First-principles data

According to DFT (PBEsol), Ni4TiSi3 [R3] has a unit-cell volume (hexagonal axes, 24 atoms) of 280.7 Å³.

According to DFT (PBEsol), SnGe4C [P3m1] has a unit-cell volume (6 atoms) of 125.4 Å³.

At the mBEEF level, ReB2-type B2Ru shows a unit-cell volume of 52.38 Å³ and a number of formula units Z of 2.

According to r2SCAN meta-GGA, Zr2MnRu5B2 [P4/mbm] has a unit-cell volume of 266.0 Å³, a number of formula units Z of 2 and a volume per atom of 13.30 Å³.

At the r2SCAN+rVV10 level, Sb2SeY3 [P-3m1] shows a unit-cell volume (6 atoms) of 165.4 Å³.

At the DFT (PBEsol) level, GaGeLa [P6/mmm] shows a unit-cell volume of 136.8 Å³ and a number of atoms in the cell of 6.

At the DFT (PBEsol) level, CdLiPd2 [Fm-3m] shows a unit-cell volume (16 atoms) of 242.2 Å³.

According to r2SCAN+D3(BJ), NbPt3 [I4/mmm] has a unit-cell volume (Z = 2) of 123.4 Å³ and a volume per atom of 15.42 Å³.

According to r2SCAN+rVV10, BiNaNb2S4 [R-3m] has a unit-cell volume (hexagonal axes, 24 atoms) of 470.9 Å³.

According to PET-MAD-S 1.6 (machine-learned potential), Br2Cl2MgRb2 [I4/mmm] has a unit-cell volume (Z = 2) of 431.7 Å³ and a volume per atom of 30.83 Å³.

At the r2SCAN meta-GGA level, rock-salt NSc [Fm-3m] shows a unit-cell volume of 90.96 Å³, a number of formula units Z of 4 and a volume per atom of 11.37 Å³.

At the r2SCAN meta-GGA level, BiBO3 [Pna21] shows a unit-cell volume of 248.6 Å³, a number of atoms in the cell of 20 and a volume per atom of 12.43 Å³.